crystal  space group  functional  result
Au4LuO8Y  I-4, No. 82  SevenNet-l3i5 (machine-learned potential)  unit-cell volume (28 atoms) 363.2 Å³
BaYCuTe2Se  Cmcm  r2SCAN+rVV10  unit-cell volume 688.3 Å³; number of formula units Z 4
barium carbide (BaC2)  P3121, No. 152  r²SCAN  unit-cell volume (Z = 3) 209.5 Å³; volume per atom 23.28 Å³
Al2As2Ga3Sb3  Imm2, No. 44  PET-MAD-S 1.6+D3(BJ) (machine-learned potential)  unit-cell volume 521.8 Å³; number of formula units Z 2
AsCo2Sb  Cm, No. 8  PBEsol  unit-cell volume 352.4 Å³; number of formula units Z 6; volume per atom 14.68 Å³
lanthanum oxide (La2O3)  C2/m, No. 12  r²SCAN  unit-cell volume 3174 Å³; number of atoms in the cell 160
PdTa8  I4/mmm, No. 139  PET-OMat-S (machine-learned potential)  unit-cell volume (18 atoms) 322.5 Å³
PdNi3In2  P-6m2  MACE-MPA-0 (machine-learned potential)  unit-cell volume (Z = 1) 100.1 Å³
AuInS2  P-4m2, No. 115  PBEsol  unit-cell volume (Z = 1) 94.35 Å³
Ag2AlCdTe4  C2, No. 5  r2SCAN+D4  unit-cell volume (Z = 2) 504.1 Å³
Mo3N4Ti  P-3m1, No. 164  HSE06  unit-cell volume (Z = 1) 77.44 Å³
C14H14N4O6  P-1  r2SCAN+rVV10  unit-cell volume (Z = 1) 325.3 Å³
AsGeMgP  R3m, No. 160  PBEsol  unit-cell volume (hexagonal axes, 12 atoms) 285.5 Å³
Mo2Ge  I4/mmm  PET-MAD-S 1.6 (machine-learned potential)  unit-cell volume (Z = 2) 91.12 Å³
FeSi2  I4/mmm  MACE-MPA-0 (machine-learned potential)  unit-cell volume 66.16 Å³; number of atoms in the cell 6
BY5  R-3m, No. 166  MACE-MPA-0 (machine-learned potential)  unit-cell volume (hexagonal axes) 516.2 Å³; number of atoms in the cell 18; volume per atom 28.68 Å³
LuPd5Al4  P4/mmm  PBEsol  unit-cell volume 150.5 Å³; number of atoms in the cell 10
IrNb3Pt2  P4/mmm, No. 123  PET-OMat-S (machine-learned potential)  unit-cell volume 98.42 Å³; number of formula units Z 1
BaHfN4Ti2  P4/nmm, No. 129  PBEsol  unit-cell volume 217.1 Å³; number of formula units Z 2; volume per atom 13.57 Å³
Ga2InSSeTe  Cm, No. 8  rev-vdW-DF2  unit-cell volume (Z = 4) 666.1 Å³
BaF2HMnO2PY2  P63mc, No. 186  r²SCAN  unit-cell volume 324.2 Å³; number of atoms in the cell 20
Au2Ge2ScY  P3m1, No. 156  PET-MAD-S 1.6 (machine-learned potential)  unit-cell volume 118.7 Å³; number of atoms in the cell 6; volume per atom 19.78 Å³
CFeGaLa2  P4/mmm, No. 123  PBEsol  unit-cell volume (Z = 1) 101.9 Å³
CdO8S2Sr  P-3m1, No. 164  PBEsol  unit-cell volume 172.8 Å³; number of atoms in the cell 12